Simulation summary

Sm₃AgSiS₇ (P6₃) by hybrid DFT (HSE06) -> electronic permittivity 6.50, refractive index 2.55, birefringence 0.024, reflectance below the gap 0.191, electronic polarisability 39.8 Å³ per formula unit
NaMnVO₄ (Pnma) by r2SCAN+U -> elastic constant (C11) 158 GPa, elastic constant (C12) 48.9 GPa, elastic constant (C13) 63.2 GPa, elastic constant (C22) 138 GPa, elastic constant (C23) 55.1 GPa, elastic constant (C33) 144 GPa
Zr₉Ta₇N₂₄ (R3) by DFT (r2SCAN) -> density 8.10 g/cm³, cohesive energy 7.08 eV/atom, states at Fermi level 0.29 per eV per atom
RbK₃Hg₄Sb₄Te₁₀Se₂ (Pm) by DFT (r2SCAN) -> lattice thermal conductivity along a at 300 K by the Boltzmann equation in r2SCAN 0.23 W/(m K), lattice thermal conductivity along b at 300 K by the Boltzmann equation in r2SCAN 0.30 W/(m K), lattice thermal conductivity along c at 300 K by the Boltzmann equation in r2SCAN 0.29 W/(m K), free path beyond which half of the heat is carried at 300 K by the Boltzmann equation in r2SCAN 21.1 nm, mean lattice thermal conductivity with one isotope of each element at 300 K by the Boltzmann equation in r2SCAN 0.27 W/(m K), share of the heat-carrying phonons' scattering that is by four-phonon collisions at 300 K by the Boltzmann equation in r2SCAN 17.0 %
Pd₅PbP (P4/mmm) by DFT (r2SCAN) -> calculated band gap with spin-orbit coupling 0.00 eV
IrO₂(101) (P4₂/mnm) grown on SrAgP(10-12) (P6₃/mmc) by r2SCAN+rVV10 (remark: this method failed a lab check: work of separation) -> work of separation 1.93 J/m²
TiVW₂ (Cmmm) by DFT-PBEsol -> phonon-limited resistivity at 300 K 16.1 μΩ cm
K₃MoS₃ (C2/m) by r2SCAN+rVV10 -> energy above hull 0.0 meV/atom, cohesive energy 3.75 eV/atom, density 2.63 g/cm³